Calculated properties

the study of adsorption in BEEF-vdW (on RPBE's structures) gives the (110) surface of Mg4Hg3Ga [P4/mmm] a BEEF-vdW ensemble uncertainty in the Cl adsorption energy of 0.24 eV.